Calculated properties

DFT (r2SCAN) gives Hf2ON2 (P1) a C44 of 108 GPa, a C55 of 105 GPa, a C66 of 104 GPa, a C14 of 0.0 GPa, a C15 of -0.4 GPa and a C16 of -0.8 GPa.
DFT (r2SCAN) gives Ti4V intermetallic (P-1, no. 2) a C44 of 42.0 GPa, a C55 of 31.6 GPa, a C66 of 38.3 GPa, a C14 of 3.0 GPa, a C15 of 15.8 GPa and a C16 of -13.7 GPa.
r2SCAN+rVV10 gives CrSbTe3 (Pnma) a C11 of 45.5 GPa, a C12 of 25.7 GPa, a C13 of 22.7 GPa, a C22 of 82.3 GPa, a C23 of 16.8 GPa and a C33 of 49.3 GPa.
DFT (r2SCAN) gives Y4Ir2Zn intermetallic (R-3m, no. 166) a C11 of 126 GPa, a C12 of 80.6 GPa, a C13 of 75.9 GPa, a C33 of 130 GPa, a C44 of 42.7 GPa and a C14 of 8.3 GPa.
DFT (r2SCAN) gives La2ZnIn intermetallic (Fm-3m, no. 225) a C11 of 62.2 GPa, a C12 of 41.6 GPa and a C44 of 31.6 GPa.
r2SCAN+rVV10 predicts that lead diselenide (I4/mcm, no. 140) has a C11 of 77.0 GPa, a C12 of 59.1 GPa, a C13 of 36.2 GPa, a C33 of 74.8 GPa, a C44 of 26.8 GPa and a C66 of 39.9 GPa.
DFT (r2SCAN) predicts that manganese chromium vanadium selenide (MnCrVSe4) (Cm, no. 8) has a C11 of 111 GPa, a C12 of 44.2 GPa, a C13 of 43.3 GPa, a C22 of 127 GPa, a C23 of 47.7 GPa and a C33 of 126 GPa.
DFT (r2SCAN) predicts that BiScWO6 (P-31c) has a C11 of 277 GPa, a C12 of 128 GPa, a C13 of 95.8 GPa, a C33 of 157 GPa, a C44 of 72.5 GPa and a C15 of 19.4 GPa.
r2SCAN+rVV10 gives C21H13CdNO4 (P-1, no. 2) a C45 of -0.7 GPa, a C46 of -2.9 GPa and a C56 of 6.4 GPa.
DFT (r2SCAN) predicts that yttrium silver indium germanide (Y3AgIn3Ge2) (P-62m, no. 189) has a C11 of 111 GPa, a C12 of 60.3 GPa, a C13 of 53.2 GPa, a C33 of 132 GPa and a C44 of 45.2 GPa.
r2SCAN+U+rVV10 predicts that MnSb2F12 (P-1) has a C45 of -2.9 GPa, a C46 of -4.4 GPa and a C56 of 3.4 GPa.
r2SCAN+rVV10 gives BaBi intermetallic (P63/mmc, no. 194) a C11 of 50.1 GPa, a C12 of 28.7 GPa, a C13 of 14.6 GPa, a C33 of 56.9 GPa and a C44 of 20.3 GPa.
DFT (r2SCAN) gives Y2CoSi2 (C2/m) a C44 of 78.1 GPa, a C55 of 62.5 GPa, a C66 of 81.0 GPa, a C15 of -11.7 GPa, a C25 of 3.5 GPa and a C35 of -2.3 GPa.
DFT (r2SCAN) predicts that K2Ac2Ti3O10 (I4/mmm) has a C11 of 249 GPa, a C12 of 72.6 GPa, a C13 of 71.2 GPa, a C33 of 143 GPa, a C44 of 38.2 GPa and a C66 of 102 GPa.
DFT (r2SCAN) predicts that Y3Au4 intermetallic (R-3, no. 148) has a C11 of 136 GPa, a C12 of 73.4 GPa, a C13 of 78.0 GPa, a C33 of 135 GPa, a C44 of 34.2 GPa and a C14 of -1.3 GPa.
DFT (r2SCAN) gives Y2NiRh (P21/m) a C44 of 38.7 GPa, a C55 of 32.1 GPa, a C66 of 42.5 GPa, a C15 of -3.4 GPa, a C25 of 1.2 GPa and a C35 of 6.2 GPa.